* Ca2SiSe4 (space group Pnma): r2SCAN+rVV10 electron mass (along b) 0.60 m_e, electron mass (along c) 0.74 m_e, electron mass (along a) 4.2 m_e
* Ce2Ta2O7Cl2 (space group C2/m, monoclinic): r2SCAN+U electron mass (along b) 1.1 m_e, electron mass (at 2° from c) 9.6 m_e, electron mass (at 2° from the normal to the bc plane) 22 m_e
* C10H14Cu2I2N4Se2 (space group P2_1/c, monoclinic): r2SCAN+rVV10 electron mass (at 11° from c) 2.9 m_e, electron mass (along b) 3.2 m_e, electron mass (at 11° from the normal to the bc plane) 13 m_e
* As2Te2Se (space group R-3m): r2SCAN+rVV10 electron mass (in the ab plane) 0.098 m_e, electron mass (along c) 0.34 m_e
* inverse trirutile Cr2WO6 (space group P42/mnm): r2SCAN+U electron mass (in the ab plane) 1.2 m_e, electron mass (along c) 1.3 m_e
* HAsTeO5 (space group P2_1/c, monoclinic): r2SCAN+rVV10 electron mass (along b) 0.38 m_e, electron mass (at 21° from a) 1.4 m_e, electron mass (at 9° from [101]) 6.1 m_e
* CsBa2LaBr8 (space group Pmmm): r2SCAN+rVV10 electron mass (along a) 20 m_e
* ordered MgTe0.5Se0.5 (space group I-42d, tetragonal): r2SCAN+rVV10 electron mass (in the ab plane) 0.21 m_e, electron mass (along c) 0.21 m_e